## CaY4Se5 in I4/m
r²SCAN results
mean Ca Bader volume: 13.3 Å³
mean Y Bader volume: 16.3 Å³
mean Se Bader volume: 32.6 Å³

## ScCoTlCl6 in C2, #5
r2SCAN+U+rVV10 results
mean Tl Bader volume: 32.7 Å³
mean Co Bader volume: 10.6 Å³
mean Sc Bader volume: 9.6 Å³
mean Cl Bader volume: 31.0 Å³